Computed values

When ZrSe₃ (#11) is calculated with r2SCAN+D3(BJ), the unit cell volume (Z = 2) is 191.7 Å³.
When Ti₃SiO₈ (#12) is calculated with PET-OMat-S (machine-learned potential), the unit cell volume is 239.7 Å³ and the number of formula units Z is 2.
We ran PET-MAD-S 1.6 (machine-learned potential) on β-WP₂ and found that its unit cell volume is 177.8 Å³ and its number of formula units Z is 4.
We ran DFT-PBEsol on Al₄NAs₂P (#156) and found that its unit cell volume is 150.7 Å³ and its number of formula units Z is 1.
We ran DFT (r2SCAN) on Ag₂SiSe₃ (#36) and found that its unit cell volume is 593.8 Å³, its number of atoms in the cell is 24 and its volume per atom is 24.74 Å³.
We ran DFT (r2SCAN) on RuZn₂Al (#71) and found that its unit cell volume (8 atoms) is 108.0 Å³ and its volume per atom is 13.50 Å³.
When La3V4O12 (Pmmm) is calculated with DFT-PBE, the unit cell volume (19 atoms) is 228.8 Å³ and the volume per atom is 12.04 Å³.
We ran SevenNet-l3i5 (machine-learned potential) on Li₃SbSe₄ (#139) and found that its unit cell volume is 334.9 Å³, its number of atoms in the cell is 16 and its volume per atom is 20.93 Å³.
We ran DFT-PBEsol on Pt₇Ag₅ (#10) and found that its unit cell volume is 186.5 Å³ and its number of atoms in the cell is 12.
We ran DFT (LDA) on Sr2CuZnN (P4/mmm) and found that its unit cell volume (Z = 1) is 101.3 Å³.
We ran r2SCAN+SOC on Mg3Ir2PdIn3 (P-62m) and found that its unit cell volume (9 atoms) is 159.1 Å³ and its volume per atom is 17.68 Å³.
We ran DFT-PBEsol on Ti₃Ru₄ (#139) and found that its unit cell volume (Z = 2) is 198.6 Å³.
We ran DFT (r2SCAN) on TlMgInI₂Br₄ (#5) and found that its unit cell volume (Z = 2) is 653.5 Å³.
When PbGe₁₁ (#156) is calculated with RPBE, the unit cell volume (Z = 1) is 323.8 Å³.
When SrCaMg₄Ag₈ (#123) is calculated with MS-B86bl, the unit cell volume is 295.6 Å³ and the number of formula units Z is 1.
We ran GFN1-xTB (tight binding) on delta′-Ti2N (I41/amd) and found that its unit cell volume is 147.0 Å³, its number of atoms in the cell is 12 and its volume per atom is 12.25 Å³.